Simulation summary

Calculations on C14H12CdN8S2 [P-1] with r2SCAN+rVV10 yield a field gradient Vzz (Cd) of 9.21 ×10²¹ V/m², a field gradient's asymmetry (Cd) of 0.41, a field gradient Vzz (S) of 21.2 ×10²¹ V/m², a field gradient's asymmetry (S) of 0.24, a quadrupole coupling size (S) of 35.6 MHz and a highest NQR line (S) of 18.0 MHz.
Calculations on GaPt4La2As3 [P-4m2] with DFT (r2SCAN) yield a field gradient Vzz (La) of -3.49 ×10²¹ V/m², a field gradient's asymmetry (La) of 0.31, a quadrupole coupling size (La) of 17.4 MHz, a highest NQR line (La) of 3.69 MHz, a field gradient Vzz (Ga) of -5.79 ×10²¹ V/m² and a field gradient's asymmetry (Ga) of 0.00.